1. L-Mg2NF, S atom occupying a N lattice site: r²SCAN with HSE06 band edges (remark: further charges may be stable) transition level above valence band (+1/0) 3.56 eV, transition level below conduction band (+1/0) 0.04 eV
2. Al4BaO7 (Pmn21, #31), N atom occupying an O lattice site, 4b site (0.22, 0.86, 0.33): HSE transition level above valence band (+3/+2) 1.13 eV, transition level below conduction band (+3/+2) 4.93 eV, transition level above valence band (0/-1) 2.42 eV, transition level below conduction band (0/-1) 3.64 eV
3. rutile TiO2 (P42/mnm, #136), Zn in an interstitial position: HSE (remark: further charges may be stable) transition level above valence band (+2/+1) 3.22 eV, transition level below conduction band (+2/+1) 0.18 eV
4. SnMg2SiP4 (I-4, #82), As atom occupying a Si lattice site: r²SCAN with HSE06 band edges transition level above valence band (+1/0) 1.59 eV, transition level below conduction band (+1/0) 0.75 eV, transition level above valence band (0/-1) 2.02 eV, transition level below conduction band (0/-1) 0.33 eV
5. beta-TaON (P21/c), W on Ta's site: r²SCAN with HSE06 band edges transition level above valence band (+1/0) 2.47 eV, transition level below conduction band (+1/0) 0.65 eV
6. ZnGaInO4 (P2/m, #10), Ga-site vacancy next to a Hf atom occupying an In lattice site, ordered mixed crystal: r²SCAN (remark: Hf_In–v_Ga(+3) can rearrange into a lower defect; the host may rearrange around Hf_In–v_Ga(+3); Hf_In–v_Ga(+2) can rearrange into a lower defect; the host may rearrange around Hf_In–v_Ga(+2); Hf_In–v_Ga can rearrange into a lower defect) transition level above valence band (+3/+2) -0.30 eV
7. HgCu2GeTe2Se2 (C2, #5), N atom occupying a Se lattice site: r²SCAN+rVV10 with HSE06 band edges transition level above valence band (0/-1) 0.06 eV, transition level below conduction band (0/-1) 0.36 eV
8. ZrHfO4 (Pc, #7), Y atom occupying a Zr lattice site next to an Y atom occupying a Hf lattice site, ordered mixed crystal: r²SCAN (remark: the host may rearrange around Y_Hf–Y_Zr(+2); the host may rearrange around Y_Hf–Y_Zr(+1)) transition level above valence band (+2/+1) -0.10 eV
9. InBr3 (R-3, #148), Zn atom occupying an In lattice site: DD-RSH-CAM (remark: further charges may be stable) transition level above valence band (+1/-1) 1.65 eV, transition level below conduction band (+1/-1) 3.43 eV
10. K2AgAs3Se6 (P21/c), Sn on As's site, site 4e at 0.39 0.17 0.51: HSE transition level above valence band (+1/0) 0.32 eV, transition level below conduction band (+1/0) 1.82 eV, transition level above valence band (0/-1) 0.71 eV, transition level below conduction band (0/-1) 1.43 eV
11. BiPS4 (Ibca, #73), S-site vacancy, site (0.1, 0.11, 0.5), multiplicity 16, Wyckoff letter f: DD-RSH-CAM (remark: further charges may be stable) transition level above valence band (+2/0) 1.43 eV, transition level below conduction band (+2/0) 1.09 eV
12. Sr3GeO (Pnma), As on Ge's site: r²SCAN+rVV10 with HSE06 band edges (remark: further charges may be stable) transition level above valence band (+1/0) 0.73 eV, transition level below conduction band (+1/0) 0.01 eV
13. LuRbO2 (R-3m, #166), Zr atom occupying a Lu lattice site: r²SCAN with HSE06 band edges (remark: further charges may be stable) transition level above valence band (+1/0) 4.38 eV, transition level below conduction band (+1/0) 0.63 eV
14. zinc-blende ZnSe (F-43m, #216), Ru atom occupying a Zn lattice site: HSE transition level above valence band (+2/+1) 0.36 eV, transition level below conduction band (+2/+1) 2.06 eV, transition level above valence band (+1/0) 1.00 eV, transition level below conduction band (+1/0) 1.41 eV, transition level above valence band (0/-1) 1.71 eV, transition level below conduction band (0/-1) 0.70 eV
15. GaAg2BO4 (I-4, #82), Co atom occupying a Ga lattice site: HSE transition level above valence band (+1/0) 0.02 eV, transition level below conduction band (+1/0) 2.05 eV, transition level above valence band (0/-1) 1.66 eV, transition level below conduction band (0/-1) 0.41 eV
16. Li6NBr3 (Ibca, #73), antisite Br on the N sublattice, Wyckoff site 8a, x = 0, y = 0, z = 0: HSE (remark: further charges may be stable) transition level above valence band (+2/+1) 2.68 eV, transition level below conduction band (+2/+1) 0.80 eV, transition level above valence band (+1/0) 3.13 eV, transition level below conduction band (+1/0) 0.35 eV